DFT results

CoSc₅ [C2/m, #12] by r2SCAN meta-GGA -> site moments (Co) 1.28 μB
Au₂NbZr₅ [P4̄m2, #115] by OFR2 -> density of states within about 0.4 eV of the Fermi level 0.878 states/eV per atom, energy of mixing from Nb3Au and Zr3Au in the Pm-3n structure -3.840 meV/atom